We ran r²SCAN on GdMoO5 (#14) (remark: has imaginary modes; without LO-TO splitting) and found that its highest zone-center phonon frequency is 988 cm⁻¹.

We ran HSE06 on AgMnF4·4H2O (#11) and found that its calculated band gap is 1.79 eV.

We ran r2SCAN+rVV10 on CsTlIBr (#160) and found that its band centre from the valence band top (filled shells, I 5p) is -0.95 eV, its electrons per atom (filled shells, Br 4p) is 5.6 and its band centre from the valence band top (filled shells, Br 4p) is -1.34 eV.

When ZrNiCuAl (F-43m) is calculated with r²SCAN, the formation energy is -0.52 eV per atom.

When BaRu3O12 (#161) is calculated with HSE06, the calculated gap of one spin is 4.01 eV.

We ran r2SCAN+rVV10 on Cs2ZnBr4 (#62) and found that its mean Bader basin volume (Cs) is 39.4 Å³, its mean Bader basin volume (Zn) is 13.5 Å³ and its mean Bader basin volume (Br) is 41.2 Å³.

We ran HSE06 on zinc-blende GeSi and found that its calculated least direct gap is 2.55 eV and its calculated band gap with spin-orbit coupling is 1.03 eV. Experimentally, Si0.5Ge0.5 (alloy, amorphous) has an optical gap of 1.45 eV (film, hydrogenated a-Si,Ge:H, about 50 at.% Ge, glow discharge, Tauc plot).

When ZnBr2 (I41/acd) is calculated with LDA, the lattice constant a is 10.918 Å and the lattice constant c is 21.446 Å. Measurements on it find a = 11.434, c = 21.8 Å.

We ran r²SCAN on Sc5AsS4 (#71) and found that its plasma energy is 5.4 eV, its root mean square Fermi speed is 0.66 ×10⁶ m/s, its states of both spins at Fermi level is 0.47 per eV per atom, its electron phonon coupling lambda is 0.62, its transport electron phonon coupling is 0.85 and its phonon energy below which half of the transport coupling lies is 17 meV.

We ran HSE06 on NiAs-type NiS and found that its isotropic shear modulus is 52.5 GPa, its isotropic Young's modulus is 136 GPa, its isotropic Poisson's ratio is 0.291, its elastic constant C11 is 187 GPa, its elastic constant C12 is 75.8 GPa and its elastic constant C13 is 65.8 GPa.

When MgHfIn (P63/mmc) is calculated with r²SCAN, the interband ε2 (0.5 eV) is 25, the interband ε2 (0.75 eV) is 37, the interband ε2 (1 eV) is 32, the interband ε2 (1.25 eV) is 27, the interband ε2 (1.5 eV) is 23 and the interband ε2 (2 eV) is 22.

When Th6As2P3S (#12) is calculated with r2SCAN+rVV10, the wavelength (dip in reflectance) is 520 nm and the reflectance (dip in reflectance) is 17 %.

We ran r2SCAN+rVV10 on Li2Pu2Br7 (#2) and found that its electron density of states mass is 12 m_e, its effective density of conduction states at 300 K is 1e+21 per cm³, its distance to the next conduction band of its spin is 0.06 eV, its distance to the conduction bottom of the other spin is 1.74 eV, its hole mass is 46 m_e and its hole density of states mass is 9.7 m_e.

We ran r2SCAN+rVV10 on F-43m ZnSe(100) on P4mm BaTiO3(100), fit 2 and found that its work of separation is 1.13 J/m², its shortest distance across is 1.92 Å and its interface dipole is 0.140 eV.

We ran r2SCAN+rVV10 on Tl6Se2IBr2 (#12) and found that its volume is 33.5 Å³ per atom.

We ran r²SCAN on CaP2N4 (Cc) (remark: signs depend on the cell's orientation) and found that its second-harmonic coefficient (d31) is -4.66 pm/V, its second-harmonic coefficient (d12) is -2.97 pm/V, its second-harmonic coefficient (d33) is 2.59 pm/V, its second-harmonic coefficient (d32) is 1.50 pm/V, its second-harmonic coefficient (d11) is 0.57 pm/V and its second-harmonic coefficient (d13) is -0.28 pm/V.